zinc-blende ZnSe in #216 by LDA -> unit cell volume (Z = 4) 178.4 Å³
CaCuZn3 in Cmcm by r2SCAN+rVV10 -> unit cell volume (20 atoms) 352.8 Å³, volume per atom 17.64 Å³
BeS in #164 by LDA -> unit cell volume 60.03 Å³, number of atoms in the cell 4, volume per atom 15.01 Å³
CrPt5 in Cmmm by r²SCAN -> unit cell volume 179.7 Å³, number of formula units Z 2, volume per atom 14.98 Å³
CdZnSe$_{2}$ in #8 by PBEsol -> unit cell volume 201.4 Å³, number of formula units Z 2, volume per atom 25.18 Å³
BiOF in #57 by r²SCAN -> unit cell volume 176.9 Å³, number of formula units Z 4, volume per atom 14.74 Å³
ZrSb2 in Pnma by r²SCAN -> unit cell volume 291.4 Å³, number of formula units Z 4
CsCl-type CsBr in #221 by MS2 -> unit cell volume (2 atoms) 81.01 Å³
Y(BH4)3 in P-43m by r2SCAN+rVV10 -> unit cell volume (16 atoms) 174.2 Å³
In3Ga2N4As in Imm2 by PBEsol -> unit cell volume 315.0 Å³, number of formula units Z 2
Sr$_{4}$SbAsBr$_{2}$ in #119 by r²SCAN -> unit cell volume 557.9 Å³, number of formula units Z 2, volume per atom 34.87 Å³
TeS in P3221 by r2SCAN+D4 -> unit cell volume 175.6 Å³, number of atoms in the cell 6
Mg$_{2}$Mn$_{3}$CrO$_{8}$ in #12 by r²SCAN -> unit cell volume 296.5 Å³, number of atoms in the cell 28
Cu2MnSnSe4 in Fmm2 by PBE -> unit cell volume (32 atoms) 775.8 Å³
Sc$_{6}$Ir$_{5}$Ge in #71 by r²SCAN -> unit cell volume 406.3 Å³, number of atoms in the cell 24
TaC in P63/mmc by r²SCAN -> unit cell volume 52.12 Å³, number of formula units Z 2
Sr$_{2}$Pb in #225 by PET-OMat-S (machine-learned potential) -> unit cell volume (12 atoms) 531.4 Å³, volume per atom 44.28 Å³
Zr$_{2}$Se$_{3}$Te in #8 by LDA -> unit cell volume 302.5 Å³, number of formula units Z 2
InGaP$_{2}$ in #156 by PBE -> unit cell volume 94.55 Å³, number of atoms in the cell 4, volume per atom 23.64 Å³
RbBa$_{2}$TlI$_{6}$ in #146 by r2SCAN+D4 -> unit cell volume (hexagonal axes, Z = 3) 1600 Å³, volume per atom 53.34 Å³
Hg$_{4}$S$_{2}$SeTe in #82 by PBEsol -> unit cell volume (16 atoms) 452.8 Å³
Ca$_{2}$NiMoO$_{6}$ in #225 by PET-OMat-S (machine-learned potential) -> unit cell volume (Z = 4) 479.1 Å³
YCu2Zn in Pnma by r²SCAN -> unit cell volume 265.1 Å³, number of formula units Z 4
ZrTaNbSb in #139 by r2SCAN+D3(BJ)-ATM -> unit cell volume (Z = 4) 314.4 Å³, volume per atom 19.65 Å³
La$_{2}$Rh$_{4}$Zn$_{3}$ in #64 by r²SCAN -> unit cell volume (36 atoms) 644.4 Å³
ZrSi$_{3}$O$_{8}$ in #42 by PET-MAD-S 1.6+D3(BJ) (machine-learned potential) -> unit cell volume (48 atoms) 975.5 Å³, volume per atom 20.32 Å³
HfFeRhIn in #131 by MACE-MPA-0 (machine-learned potential) -> unit cell volume 130.2 Å³, number of formula units Z 2
HfZrTiSe6 in Cm by HSE06+D3 -> unit cell volume 441.2 Å³, number of atoms in the cell 18
Cd6Te5Se in P31m by PET-MAD-S 1.6 (machine-learned potential) -> unit cell volume (Z = 1) 409.4 Å³, volume per atom 34.12 Å³
RbLiGa$_{2}$S$_{4}$ in #82 by r²SCAN -> unit cell volume 380.7 Å³, number of formula units Z 2
IrPtAl$_{3}$ in #156 by PBE -> unit cell volume (5 atoms) 80.26 Å³
Sc$_{2}$WOs$_{3}$ in #164 by r²SCAN -> unit cell volume 94.98 Å³, number of formula units Z 1